Pr$_5$Fe$_2$B$_6$ (space group R-3m) was studied in PBE, where its density equals 6.75 g/cm³, its energy above competing phases equals 0 meV/atom and its states at Fermi level equals 0.61 per eV per atom.
Zr2Ti3PtSb3 (space group P63/mcm) was studied in r²SCAN+rVV10, where its density equals 8.51 g/cm³, its energy above competing phases equals 75 meV/atom, its cohesive energy equals 5.30 eV/atom and its states at Fermi level equals 0.64 per eV per atom.
Na2B3C3 (space group P-62m) was studied in r2SCAN, where its density equals 2.27 g/cm³, its energy above competing phases equals 102 meV/atom, its cohesive energy equals 5.50 eV/atom and its states at Fermi level equals 0.23 per eV per atom.
ZrBrCl (space group P-3m1) was studied in r²SCAN+rVV10, where its density equals 4.94 g/cm³, its energy above competing phases equals 11 meV/atom and its cohesive energy equals 4.69 eV/atom.
Li$_3$Fe$_2$O$_5$ (space group C2/m) was studied in r²SCAN+U, where its density equals 4.08 g/cm³, its energy above competing phases equals 24 meV/atom and its states at Fermi level equals 0.12 per eV per atom.
Within r2SCAN, tetragonal Sr$_2$CaWO$_6$ is found to have a density of 5.94 g/cm³, an energy above competing phases of 17 meV/atom and a cohesive energy of 6.11 eV/atom.
K$_6$Fe$_2$O$_5$ (space group Cm) was studied in r2SCAN, where its density equals 2.75 g/cm³ and its cohesive energy equals 3.66 eV/atom.
Te$_7$SCl$_2$ (space group Cm) was studied in r²SCAN+D4, where its density equals 4.54 g/cm³ and its energy above competing phases equals 74 meV/atom.
Li$_2$CrF$_6$ (space group P2$_1$/c) was studied in r²SCAN+U, where its density equals 3.25 g/cm³ and its energy above competing phases equals -51 meV/atom.
Within r2SCAN, CaMgC (space group Pnma) is found to have a density of 2.30 g/cm³ and a cohesive energy of 3.61 eV/atom.
Within PBEsol, Ca2TeSe (space group P4/mmm) is found to have a density of 4.201 g/cm³, a mean distance to the nearest neighbour of 3.048 Å, a mean distance from Se to its 6 nearest neighbours of 3.049 Å and a mean distance from Te to its 6 nearest neighbours of 3.049 Å.
2H-YCuO$_2$ was studied in r2SCAN, where its density equals 5.00 g/cm³, its energy above competing phases equals 17 meV/atom and its cohesive energy equals 6.02 eV/atom.
Within r2SCAN, CaAlBS4 (space group I-4) is found to have a density of 2.49 g/cm³.
TiCrGe (space group P-62m) was studied in r²SCAN+rVV10, where its density equals 6.41 g/cm³, its energy above competing phases equals 11 meV/atom, its cohesive energy equals 4.70 eV/atom and its states at Fermi level equals 0.43 per eV per atom.
MgPd$_2$Ga (space group Fm-3m) was studied in r2SCAN, where its density equals 8.56 g/cm³, its energy above competing phases equals -8 meV/atom, its cohesive energy equals 3.90 eV/atom and its states at Fermi level equals 0.37 per eV per atom.
Sc2OsPt3Zn2 (space group R3m) was studied in r2SCAN, where its density equals 13.37 g/cm³, its cohesive energy equals 5.27 eV/atom and its states at Fermi level equals 0.28 per eV per atom.